{"formula": "SmIrIn2", "sg": "Cmcm", "xc": "r²SCAN", "DOS(E_F) [per eV per atom]": 0.58}
{"formula": "La2IrGa", "sg": "P21/m", "xc": "r²SCAN", "DOS(E_F) [per eV per atom]": 0.80}
{"formula": "Pd3Ge", "sg": "Cmcm", "xc": "r²SCAN", "DOS(E_F) [per eV per atom]": 0.46}
{"formula": "ScNiRuSn", "sg": "F-43m", "xc": "r²SCAN", "DOS(E_F) [per eV per atom]": 0.38}
{"formula": "Hf4Zn2In5", "sg": "P2/m", "xc": "r²SCAN", "DOS(E_F) [per eV per atom]": 0.26}
{"formula": "ZrGa2", "sg": "Imma", "xc": "r²SCAN", "DOS(E_F) [per eV per atom]": 0.15}
{"formula": "FrV5Te8", "sg": "C2/m", "xc": "r2SCAN+rVV10", "DOS(E_F) [per eV per atom]": 0.43}
{"formula": "Ca2Cu2Sn", "sg": "Immm", "xc": "r²SCAN", "DOS(E_F) [per eV per atom]": 0.29}
{"formula": "SrCa2Zn4", "sg": "Immm", "xc": "r²SCAN", "DOS(E_F) [per eV per atom]": 0.84}
{"formula": "LaAuGa4", "sg": "P21/m", "xc": "r²SCAN", "DOS(E_F) [per eV per atom]": 0.36}
{"formula": "Co13Ni16", "sg": "I-43m", "xc": "r²SCAN", "DOS(E_F) [per eV per atom]": 0.83}
{"formula": "PdCuAs", "sg": "I4mm", "xc": "r²SCAN", "DOS(E_F) [per eV per atom]": 0.38}
{"formula": "Pr5Ge3C", "sg": "P63/mcm", "xc": "r²SCAN", "DOS(E_F) [per eV per atom]": 0.97}
{"formula": "Y4CuSe3", "sg": "I4/mmm", "xc": "r²SCAN", "DOS(E_F) [per eV per atom]": 0.70}
{"formula": "Ta6Mo5Fe", "sg": "Immm", "xc": "r²SCAN", "DOS(E_F) [per eV per atom]": 0.56}
{"formula": "Nb6MoCr", "sg": "I4/mmm", "xc": "r²SCAN", "DOS(E_F) [per eV per atom]": 0.99}
{"formula": "Ga4Al3", "sg": "C2/m", "xc": "r²SCAN", "DOS(E_F) [per eV per atom]": 0.34}